With AM05, we obtain for MgSn₂S₂Se (Immm, No. 71) an atomic volume of 23 Å^3/atom. Calculations on ordered GaP₀.₅As₀.₂₅Sb₀.₂₅ (P3m1, No. 156) with GFN1-xTB (tight binding) yield a single-crystal elastic constant C44 of 22.97 GPa, a Poisson's ratio (Hill) of 0.307, an empirical Vickers hardness estimate of 4.178 GPa, a polycrystalline longitudinal sound velocity of 4.654 km/s, an aggregate shear-wave velocity V_S of 2.458 km/s and a θ_D from the mean sound velocity of 282.2 K. With DFT (r2SCAN), we obtain for Ti₄GaN₂ (Cmcm, No. 63) a maximum phonon energy of 71 meV. With DFT (LDA), we obtain for Ga3AlAs2Bi2 (P3m1) (remark: doubtful: it includes the strain energy of another functional's geometry) an E_f of -0.1 eV atom⁻¹. With DFT (r2SCAN), we obtain for coulsonite (FeV₂O₄) a single-crystal elastic constant C33 of 286 GPa, a single-crystal elastic constant C44 of 71.1 GPa and a single-crystal elastic constant C66 of 71.1 GPa. With r2SCAN with HSE06 band edges, we obtain for a tungsten-on-niobium substitution in CuNbS₃ (Pnma, No. 62) (growth conditions giving the lowest defect formation energy) (remark: further charges may be stable) an energy of defect formation with the Fermi level at the gap centre of 0.59 eV. Calculations on Ba₂AlTaO₆ (Fm-3m, No. 225) with HSE06+BSE yield a lowest direct exciton binding energy of 0.960 eV and a RI at 589 nm (incl. excitons) of 2.135. Calculations on Cs6TcP4 (P63mc) with r2SCAN+rVV10 yield a shortest Tc–P bond length of 2.26 Å and a shortest Cs–P bond length of 3.49 Å. Calculations on Rb₃TaH₈ (C2/c, No. 15) with DFT (r2SCAN) yield a per-atom electron population of the occupied Rb(4p) states of 6.0, a centroid of the occupied Rb 4p PDOS (E_VBM = 0) of -9.57 eV, a per-atom electron population of the occupied Ta(5d) states of 3.8, a centroid of the occupied Ta 5d PDOS (E_VBM = 0) of -0.54 eV, a per-atom electron population of the occupied H(1s) states of 1.3 and a centroid of the occupied H 1s PDOS (E_VBM = 0) of -0.81 eV. With DFT (r2SCAN), we obtain for TmCuAl (P-62m, No. 189) a modulus of rigidity of 47.3 GPa, a Young modulus of 122 GPa, a Poisson's ratio of 0.29, a mass density of 7.90 g/cm3, a bulk modulus −V(∂P/∂V) of 94.7 GPa and a universal anisotropy factor A_U of 1.2. With HSE06 + SOC, we obtain for holes in SnGeO4 (Cmmm) a peak relaxation-time-normalized power factor at 300 K of 4.7 ×10¹⁰ W/(m K² s), a peak relaxation-time-normalized power factor at 600 K of 13 ×10¹⁰ W/(m K² s) and a peak relaxation-time-normalized power factor at 900 K of 25 ×10¹⁰ W/(m K² s). Calculations on conduction-band electrons in ordered ZnTe₀.₂₅Se₀.₅S₀.₂₅ (I-42m, No. 121) with HSE06 + SOC yield a Seebeck coefficient at 900 K and a carrier concentration of 1e+18 cm⁻³ of -395 uV/K, a Seebeck coefficient at 900 K and a carrier concentration of 1e+19 cm⁻³ of -206 uV/K and a Seebeck coefficient at 900 K and a carrier concentration of 1e+20 cm⁻³ of -71 uV/K. Calculations on La₂AgIn₂ (C2/m, No. 12) with DFT (r2SCAN) yield an interband contribution to ε_2 at 0.5 eV of 54, an interband contribution to ε_2 at 0.75 eV of 40, an interband contribution to ε_2 at 1 eV of 28, an interband contribution to ε_2 at 1.25 eV of 24, an interband contribution to ε_2 at 1.5 eV of 20 and an interband contribution to ε_2 at 2 eV of 18. Calculations on NaSnSb (P6₃mc, No. 186) with r2SCAN+rVV10 yield a calculated bandgap of 0.0 eV. With DFT (r2SCAN), we obtain for PaSc₂Co₂ (Immm, No. 71) a N(E_F) including spin-orbit coupling of 0.92 per eV per atom. With r2SCAN + SOC, we obtain for holes in CuRhSnS₄ (Imma, No. 74) (remark: The undoped crystal's own electrons and holes change the coefficient by 10 μV/K or more up to 10¹⁸ per cm³ at 600 K and up to 10¹⁹ at 900 K, and the second set's often at heavier doping and lower temperature too. Those values, of which some even have their sign reversed, hang on the gap, and on giving electrons and holes the same relaxation time. r2SCAN usually makes a gap too narrow. HSE06 gives these bands a gap of 1.55 eV) a Seebeck coefficient at 300 K and a carrier concentration of 1e+18 cm⁻³ of 566 uV/K, a Seebeck coefficient at 300 K and a carrier concentration of 1e+19 cm⁻³ of 370 uV/K, a Seebeck coefficient at 300 K and a carrier concentration of 1e+20 cm⁻³ of 188 uV/K and a Seebeck coefficient at 300 K and a carrier concentration of 1e+21 cm⁻³ of 83 uV/K.